compound	symmetry	theory	result
W₂SnSe₄STe	Cm	r2SCAN+rVV10	volume of the unit cell 427.0 Å³; number of atoms in the cell 18
Cd₃SSe₂	Immm	PET-MAD-S 1.6 (machine-learned potential)	cell volume V 264.0 Å³; number of atoms in the cell 12; volume per atom 22.00 Å³